r2SCAN predicts that W3Mo [P4/mmm] has an electrical resistivity at 300 K of 5.5 μΩ cm. HSE06 with spin-orbit coupling predicts that AgBi(CO3)2 [R-3] has a minimum direct gap minus fundamental gap from HSE06 with spin-orbit coupling of 0.00 eV and a decrease in the HSE06 bandgap on including SOC of 0.69 eV. PBE gives barium metatantalate [P6₃/mcm] a formation energy from the elements of -3.02 eV atom⁻¹. LDA predicts that NbBe₇O₉F [P2] has a cell volume per atom of 7.8 Å^3/atom. PBE gives Hg₂Na₂O₂ICl [Pmma] a magnetic moment of 0.00 μ_B/atom. r2SCAN+rVV10 predicts that In₄Te₃SeCl₄ [Pm] has a theoretical density of 4.65 g/cc, an energy above the lowest-energy combination of other phases of 51 meV per atom and a cohesive energy (E_coh) of 3.04 eV atom⁻¹. PBEsol predicts that HgCdAsBr [R3m] has a computed energy gap of 0.00 eV. r2SCAN+rVV10 predicts that antimony trisulfate [C2] has a theoretical density of 3.61 g/cc and a cohesive energy (E_coh) of 4.24 eV atom⁻¹.